According to r2SCAN+rVV10, Cl<sub>6</sub>NaRbTa (P-31c) has an energy above hull (E<sub>hull</sub>) of 86 meV atom⁻¹, an atomisation energy per atom of 3.88 eV atom⁻¹, a density ρ of 3.02 g/cc and a formation energy per atom including spin-orbit coupling of -1.861 eV atom⁻¹.
At the r2SCAN+rVV10 level, Na<sub>2</sub>Rb<sub>2</sub>SSe (P4mm) shows an energy above hull (E<sub>hull</sub>) of 4 meV atom⁻¹, an atomisation energy per atom of 2.92 eV atom⁻¹ and a density ρ of 3.15 g/cc.
According to r2SCAN+rVV10, CH<sub>6</sub>Br<sub>3</sub>HgP (P1) has an energy above hull (E<sub>hull</sub>) of 4 meV atom⁻¹, an atomisation energy per atom of 2.86 eV atom⁻¹, a density ρ of 3.87 g/cc and a formation energy per atom including spin-orbit coupling of -0.325 eV atom⁻¹.
At the r2SCAN+U level, Br<sub>7</sub>Na<sub>3</sub>Pu (Cm) shows an energy above hull (E<sub>hull</sub>) of 65 meV atom⁻¹ and a density ρ of 3.68 g/cc.